First-principles data

Compound & Symmetry & Functional & Result \\
\hline
C19H14ClCuN3O & P-1 & r2SCAN+rVV10 & mean Bader charge (N) -0.88 e; mean Bader charge (H) 0.07 e; mean Bader charge (Cu) 1.08 e; mean Bader charge (C) 0.12 e; mean Bader charge (O) -1.16 e; mean Bader charge (Cl) -0.64 e \\
La3Y2Ge3 & P63/mcm & r2SCAN meta-GGA & mean Bader charge (La) 1.14 e; mean Bader charge (Y) 1.45 e; mean Bader charge (Ge) -2.07 e \\
Rh2ZnIn & P4/mmm & r2SCAN meta-GGA & mean Bader charge (Rh) -0.58 e; mean Bader charge (Zn) 0.46 e; mean Bader charge (In) 0.71 e \\
SnICl & Pnma, orthorhombic & r2SCAN+rVV10 & mean Bader charge (Sn) 1.17 e; mean Bader charge (I) -0.48 e; mean Bader charge (Cl) -0.69 e \\
Mg$_{2}$InBi$_{2}$ intermetallic & P4/mbm, tetragonal & r2SCAN+rVV10 & mean Bader charge (Mg) 1.47 e; mean Bader charge (In) 0.06 e; mean Bader charge (Bi) -1.50 e \\
Ca2IrN2 & I4/mmm & r2SCAN meta-GGA & mean Bader charge (Ca) 1.47 e; mean Bader charge (Ir) 0.02 e; mean Bader charge (N) -1.48 e \\
NbVWMo2 & P21/m & r2SCAN meta-GGA & mean Bader charge (Nb) 0.49 e; mean Bader charge (V) 0.66 e; mean Bader charge (W) -0.61 e; mean Bader charge (Mo) -0.27 e \\
lanthanum iron aluminum sulfide La$_{3}$FeAlS$_{7}$ & P6$_{3}$, hexagonal & r2SCAN meta-GGA & mean Bader charge (La) 1.96 e; mean Bader charge (Fe) 1.08 e; mean Bader charge (Al) 2.35 e; mean Bader charge (S) -1.33 e \\